{"formula": "NiPt", "sg": "R-3m, #166", "xc": "optB88-vdW", "magnetic moment [μB/formula unit]": 1.00}
{"formula": "Ga₆ZnZr", "sg": "Cmmm, #65", "xc": "r2SCAN meta-GGA", "magnetic moment [μB per formula unit]": 0.00}
{"formula": "tetragonal Fe₂B", "sg": "I4/mcm, #140", "xc": "r2SCAN0", "net moment [μB/formula unit]": 5.81}
{"formula": "Pd₃Te₈", "sg": "R-3, #148", "xc": "r2SCAN+rVV10", "total magnetic moment [μB/formula unit]": 0.00}
{"formula": "Sr2MnO3", "sg": "Pca21", "xc": "r2SCANh", "magnetic moment per formula unit [μB]": 0.00}
{"formula": "AlMn₃Ti₄", "sg": "R-3m, #166", "xc": "r2SCAN meta-GGA", "magnetic moment [μB per formula unit]": 4.39}
{"formula": "SnPdEr", "sg": "P-62m, #189", "xc": "MS1", "remark": "other calculations of this phase find no net moment", "net magnetic moment [μB/formula unit]": 2.96}
{"formula": "Hf8Zr8C12F9", "sg": "R3", "xc": "r2SCAN meta-GGA", "magnetic moment [μB per formula unit]": 0.00}
{"formula": "Co₄RuNi₃Si₃Ge", "sg": "Pm, #6", "xc": "DFT (PBEsol)", "magnetic moment [μB/formula unit]": 0.46}
{"formula": "Co₅Mo", "sg": "P-62m, #189", "xc": "WC", "magnetic moment [μB/formula unit]": 4.05}
{"formula": "OsTeS", "sg": "P213", "xc": "DFT (PBE)", "net moment [μB/formula unit]": 0.00}
{"formula": "CoVB₃", "sg": "Cmcm, #63", "xc": "r2SCAN meta-GGA", "total magnetic moment per formula unit [μB]": 0.00}
{"formula": "Cu₃Ni₄", "sg": "I4/mmm, #139", "xc": "HSE12s", "remark": "other calculations of this phase find no net moment", "magnetic moment [μB/formula unit]": 3.88}
{"formula": "CoLaGe₃", "sg": "I4mm, #107", "xc": "r2SCAN+rVV10", "net moment per formula unit [μB]": 0.00}
{"formula": "Zn₇Cu₁₁Pd₂", "sg": "Pmmm, #47", "xc": "r2SCAN meta-GGA", "net moment [μB/formula unit]": 0.00}
{"formula": "Ni₃Pd₄Co", "sg": "P3m1, #156", "xc": "DFT (PBEsol)", "remark": "another spin order may be lower", "magnetic moment per formula unit [μB]": 4.61}